Calculations on Rb2NdBiS4 [P2/m] with r2SCAN+rVV10 shifted to the HSE06 gap yield a refractive index (589 nm, nearly ⊥ ab plane) of 2.44, a refractive index at 589 nm in a direction 3° from the a axis of 2.68 and a refractive index nb at 589 nm of 2.71.
With r2SCAN+rVV10 shifted to the HSE06 gap, we obtain for LiCrGeTe3 [P2_1/m] a refractive index nb at 589 nm of 4.69, a refractive index at 589 nm in a direction 26° from the a axis of 3.91 and a refractive index at 17° from [001] at a wavelength of 589 nm of 4.18.
With r2SCAN shifted to the HSE06 gap, we obtain for Li2LaPuO2Se2 [P4mm] a real part of the refractive index at 589 nm with the electric field perpendicular to c of 2.30 and a real part of the refractive index for E ∥ c at 589 nm of 2.19.
Calculations on FrClF4 [C2/c] with r2SCAN shifted to the HSE06 gap yield a refractive index at 9° from [001] at a wavelength of 589 nm of 1.51, a refractive index nb at 589 nm of 1.65 and a n (λ = 589 nm, E nearly ⊥ bc) of 1.74.
With r2SCAN shifted to the HSE06 gap, we obtain for potassium triniobate [Cmcm] a refractive index along the a axis at 589 nm of 2.01, a refractive index nb at 589 nm of 2.02 and a real part of the refractive index for E ∥ c at 589 nm of 2.10.
With r2SCAN+U+rVV10 shifted to the HSE06 gap, we obtain for saltonseaite (K3NaMnCl6) a real part of the refractive index at 589 nm with the electric field perpendicular to c of 1.65 and a real part of the refractive index for E ∥ c at 589 nm of 1.66.
With r2SCAN shifted to the HSE06 gap, we obtain for CuInSb2S5 [Cmc2_1] a refractive index along the a axis at 589 nm of 4.35, a refractive index nb at 589 nm of 4.13 and a real part of the refractive index for E ∥ c at 589 nm of 3.84.
With r2SCAN+U shifted to the HSE06 gap, we obtain for Fr2KMo3F12 [R-3m] a real part of the refractive index at 589 nm with the electric field perpendicular to c of 1.57 and a real part of the refractive index for E ∥ c at 589 nm of 1.61.
With r2SCAN+rVV10 shifted to the HSE06 gap, we obtain for indium oxybromide [Pmmn] a refractive index along the a axis at 589 nm of 2.10, a refractive index nb at 589 nm of 1.91 and a real part of the refractive index for E ∥ c at 589 nm of 2.06.
Calculations on iron(II) fluoride [Pbcn] with r2SCAN+U shifted to the HSE06 gap yield a refractive index along the a axis at 589 nm of 1.54, a refractive index nb at 589 nm of 1.56 and a real part of the refractive index for E ∥ c at 589 nm of 1.56. In the lab, FeF2 (P42/mnm) shows a refractive index of 1.518 (at 589 nm, in the basal plane) and a refractive index of 1.528 (at 589 nm, along c).
Calculations on PaO(PO4) [C2/c] with r2SCAN shifted to the HSE06 gap yield a refractive index nb at 589 nm of 1.73, a refractive index along a* (λ = 589 nm) of 1.74 and a real part of the refractive index for E ∥ c at 589 nm of 1.86.
With r2SCAN shifted to the HSE06 gap, we obtain for SrTcO3 [Pnma] a refractive index along the a axis at 589 nm of 2.72, a refractive index nb at 589 nm of 2.73 and a real part of the refractive index for E ∥ c at 589 nm of 2.73.
Calculations on hexagonal gallium telluride [P6_3/mmc] with r2SCAN+rVV10 shifted to the HSE06 gap yield a real part of the refractive index at 589 nm with the electric field perpendicular to c of 3.39 and a real part of the refractive index for E ∥ c at 589 nm of 3.25.
With r2SCAN+rVV10 shifted to the HSE06 gap, we obtain for Cs4HoY3Se8 [R-3m] a real part of the refractive index at 589 nm with the electric field perpendicular to c of 2.45 and a real part of the refractive index for E ∥ c at 589 nm of 2.36.